Simulation summary

When Hg substituting for In (site 3 of 4) in In4Sn3O12 (P1) (1 in 8) is calculated with DFT-r2SCAN, the net spin magnetization integrated over the cell is 1 μB and the maximum atom-resolved spin moment is 0.236 μB.

We ran DD-r2SCANH on the Cu<sub>Ni</sub> defect in ilmenite-type NiTiO<sub>3</sub> (with 12.5% copper) (remark: not the ground state; doubtful) and found that its net spin magnetization integrated over the cell is 15 μB.

We ran r2SCAN+rVV10 on the v<sub>Ga</sub><sup>0</sup> defect (site 2 of 2) in indium gallium nitride (InGaN<sub>2</sub>) (Amm2) (32-atom host supercell) and found that its net spin magnetization integrated over the cell is 3 μB and its maximum atom-resolved spin moment is 0.685 μB.

When the v<sub>Ga</sub><sup>0</sup> defect (2-fold site) in CrGa<sub>3</sub> intermetallic (P4<sub>2</sub>/mnm) (32-atom host supercell) is calculated with DFT (LDA) (remark: doubtful: the moment doesn't fit the electron count, so bands are partly filled on this k-mesh), the net spin magnetization integrated over the cell is 1.124 μB and the maximum atom-resolved spin moment is 0.620 μB.

We ran r2SCAN+rVV10 on the Ge<sub>P</sub> defect (site 4 of 5) in In<sub>5</sub>GaP<sub>5</sub>As (P3m1) (1/20 substitution) (remark: doubtful: the moment doesn't fit the electron count, so bands are partly filled on this k-mesh) and found that its net spin magnetization integrated over the cell is 0.556 μB and its maximum atom-resolved spin moment is 0.116 μB.

We ran BLYP on the Te<sub>Sb</sub> defect in barium magnesium antimonide (BaMg<sub>2</sub>Sb<sub>2</sub>) (C2/c) (1/16 substitution) (remark: doubtful) and found that its net spin magnetization integrated over the cell is 1 μB.

When Ge substituting for P in CsVP2S7 (C2) (1 in 6) is calculated with DFT-r2SCAN, the net spin magnetization integrated over the cell is 5 μB and the maximum atom-resolved spin moment is 1.784 μB.

When the Cu<sub>Hg</sub> defect (site 2 of 2) in magnesium mercury zinc sulfide (MgHg<sub>2</sub>ZnS<sub>4</sub>) (P3m1) (1/8 substitution) is calculated with DFT-r2SCAN (remark: doubtful: the moment doesn't fit the electron count, so bands are partly filled on this k-mesh), the net spin magnetization integrated over the cell is 0.561 μB and the maximum atom-resolved spin moment is 0.210 μB.